First-principles data

Crystal & Space group & Case & Functional & Result & measured \\
\hline
γ-CsPbI3 & Pnma & on the r2SCAN+rVV10 structure & G0W0@r2SCAN & theoretical E$_{g}$^dir 3.05 eV & - \\
orthorhombic ZnMnO(AsO$_{4}$) & Pnma, orthorhombic & - & r2SCAN+U & theoretical E$_{g}$^dir 1.34 eV & - \\
monoclinic Li$_{5}$NpO$_{6}$ & C2/m, monoclinic & - & r²SCAN & theoretical E$_{g}$^dir 1.20 eV; theoretical E$_{g}$ (with SOC) 1.01 eV & - \\
monoclinic C$_{8}$H$_{12}$N$_{2}$O$_{2}$ & P2$_{1}$/c, monoclinic & - & HSE & theoretical E$_{g}$^dir 3.50 eV; theoretical E$_{g}$ (with SOC) 3.40 eV & - \\
spinel CdCr$_{2}$O$_{4}$ & Fd-3m, cubic & - & r2SCAN+U & theoretical E$_{g}$^dir 2.61 eV & - \\
monoclinic ZrGe$_{2}$O$_{6}$ & C2/c, monoclinic & - & GW (G0W0@r2SCAN) & theoretical E$_{g}$^dir 7.08 eV; renormalisation factor Z at the valence-band maximum 0.78; quasi-particle pole strength at the conduction band bottom 0.84; theoretical E$_{g}$ (with SOC) 7.08 eV; theoretical minimum direct band gap with spin-orbit coupling 7.08 eV & - \\
tetragonal KSrAuTe & P4/mmm, tetragonal & - & HSE & theoretical E$_{g}$^dir 2.37 eV & - \\
rhombohedral Y$_{2}$MgIrO$_{6}$ & R3, rhombohedral & - & r²SCAN & theoretical E$_{g}$^dir 0.25 eV & - \\
KIO4 & I41/a & - & HSE & theoretical E$_{g}$^dir 4.61 eV; mass density 3.55 g/cm3; E$_{hull}$ (compound itself excluded from the hull) 95 meV/atom & density = 3.6 g/cm³ \\
orthorhombic LaTeCl & Pnma, orthorhombic & - & HSE & theoretical E$_{g}$^dir 1.51 eV & - \\
Y2MnS4 & Fd-3m & - & HSE & theoretical E$_{g}$^dir 2.53 eV & - \\
CsSnI3 & Pnma & - & r2SCAN+rVV10 & theoretical E$_{g}$^dir 0.81 eV; theoretical E$_{g}$ (with SOC) 0.49 eV & - \\
monoclinic ZnFeGe$_{2}$O$_{6}$ & P2$_{1}$/c, monoclinic & - & HSE & theoretical E$_{g}$^dir 1.64 eV & - \\
monoclinic P$_{3}$N$_{5}$ & P2$_{1}$/c, monoclinic & - & HSE & theoretical E$_{g}$^dir 4.09 eV & - \\
monoclinic Bi$_{2}$Te$_{2}$O$_{5}$(TeO$_{3}$)$_{2}$ & P2$_{1}$/c, monoclinic & - & HSE & theoretical E$_{g}$^dir 4.14 eV; theoretical E$_{g}$ (with SOC) 3.76 eV; theoretical minimum direct band gap with spin-orbit coupling 3.76 eV & - \\
monoclinic CsAsH & C2/m, monoclinic & - & HSE & theoretical E$_{g}$^dir 1.30 eV; theoretical E$_{g}$ (with SOC) 1.31 eV & - \\